| crystal | symmetry | method | result |
|---|---|---|---|
| Sm₃MnAlS₇ | P6₃, hexagonal | r²SCAN | Weiss constant θ without 4f-electron moments -391 K; slowest spin-wave velocity vsw 1.5 km s⁻¹ |
| PrFeGe₃ | I4mm, tetragonal | r²SCAN | Weiss constant θ without 4f-electron moments 386 K |